Ca3Ga3SbSi2O14 (#150)
functional: r2SCANh
ΔHf: -2.71 eV per atom

Pt5ZnAl2 (#65)
functional: AM05
remark: doubtful: it includes the strain energy of another functional's geometry
ΔHf: -0.80 eV per atom